Computed values

We ran PET-OMAD-S (machine-learned potential) on monoclinic WHfBaN$_{4}$ (No. 11) and found that its lowest zone-centre optic mode frequency (negative when imaginary) is -48.85 1/cm.
When hexagonal ErHSe (No. 187) is calculated with DFT (r2SCAN) (remark: 4f levels left out), the energy above the convex hull is 0.0 meV per atom and the ρ is 8.56 g/cm3.
We ran PET-OMAD-S (machine-learned potential) on tetragonal Zn$_{2}$SnPbTe$_{4}$ (No. 82) and found that its lowest zone-centre optic mode frequency (negative when imaginary) is 29.35 1/cm.
When tetragonal Zn$_{3}$Co$_{4}$Ta (No. 139) is calculated with DFT (r2SCAN), the 5d-projected local density of states at the Fermi level per eV per tantalum atom is 0.30, the 3d-projected local density of states at the Fermi level per eV per cobalt atom is 0.49 and the 3d-projected local density of states at the Fermi level per eV per zinc atom is 0.018.